DFT results

| Compound | Space group | Theory | Result |
|---|---|---|---|
| Pd5PbSi | P4/mmm | r²SCAN | DOS(E_F) 0.15 per eV per atom |
| calcium telluride (CaTe) | P6_3/mmc, No. 194 | r2SCAN shifted to the HSE06 gap + SOC | theoretical offset of the absorption onset above the band gap 0.67 eV; direct absorption onset at α = 10 μm⁻¹ 3.48 eV; direct contribution to the absorption coefficient at 589 nm 0.00 per μm; ideal PCE at 0.5 μm absorber thickness (direct transitions only) 5.6 % |
| barium bismuth copper fluoride (BaBiCuF7) | Pc, No. 7 | r²SCAN | volumetric mass density 6.08 g/cm^3; E_hull (compound itself excluded from the hull) 32 meV/atom; cohesive energy per atom 4.28 eV/atom |
| aluminum gallium selenide (AlGa3Se8) | P1, No. 1 | HSE06+D3(BJ) | heat of formation -0.55 eV/atom |